{"formula": "TaVN2", "sg": "P-3m1", "xc": "AM05", "DOS near EF (about ±0.4 eV) [states/eV per atom]": 0.446}
{"formula": "Cd5CrNi2O8", "sg": "P4/mmm", "case": "keeping the Mg5CrNi2O8 lattice", "xc": "r2SCAN", "DOS near EF (about ±0.4 eV) [states/eV per atom]": 0.157, "spin polarization near the Fermi level [%]": -55.90, "maximum site-projected spin moment [μB]": 3.001}
{"formula": "fluorite-type CoSi2", "case": "Mo substitutional on Co (Mo_Co), 1/8 substitution", "xc": "HSEsol", "DOS near EF (about ±0.4 eV) [states/eV per atom]": 0.177}
{"formula": "HfZr3Al2C2", "sg": "P3m1", "xc": "BEEF-vdW", "DOS near EF (about ±0.4 eV) [states/eV per atom]": 0.374}
{"formula": "FePt2Ni", "sg": "P4/mmm", "case": "Ag substitutional on Ni (Ag_Ni), 1/8 substitution", "xc": "HSE06", "remark": "doubtful: the run may have ended in a false, metastable or unconverged electronic or spin state", "DOS near EF (about ±0.4 eV) [states/eV per atom]": 0.279, "spin polarization near the Fermi level [%]": -33.98, "net magnetic moment of the simulation cell (spin only) [μB]": 42.61, "maximum site-projected spin moment [μB]": 3.726}
{"formula": "Ba4Zn6TlCdSn8", "sg": "I-42m", "xc": "HSE03", "DOS near EF (about ±0.4 eV) [states/eV per atom]": 0.256}
{"formula": "Y3Sb", "sg": "P1", "case": "neutral H interstitial, 32-atom cell", "xc": "HSE06", "DOS near EF (about ±0.4 eV) [states/eV per atom]": 0.906}
{"formula": "CaPd6Cu6", "sg": "C2/m", "case": "neutral Pd antisite on the Cu site (Pd_Cu) (site 2 of 2), 26 atoms per supercell", "xc": "SG4", "remark": "doubtful: the average over energy may be far from the value at the Fermi level itself, and can even change the other way", "DOS near EF (about ±0.4 eV) [states/eV per atom]": 0.545}